Computed values

DFT-PBEsol run on rhombohedral CaCd3Te5Zn (R3m, rhombohedral) finished: V/N = 34.4 A^3/atom